{"formula": "AlW4Se8", "sg": "F-43m", "xc": "DFT-r2SCAN", "hydrostatic pressure coefficient of the energy gap [meV/GPa]": -16.4, "theoretical V(dE_g/dV) [eV]": 1.50, "theoretical V(∂Eg^dir/∂V) [eV]": 0.90, "logarithmic derivative of the magnetic moment with respect to volume": 0.41, "K [GPa]": 91.2}
{"formula": "CuAlO(AsO4)", "sg": "P21/c", "case": "at 300 K", "xc": "DFT-r2SCAN", "percentage ratio of third-order to harmonic forces under classical thermal sampling": 15, "% of heat-carrying phonon scattering from 4ph processes": 10, "off-diagonal contribution to lattice thermal conductivity in percent": 6}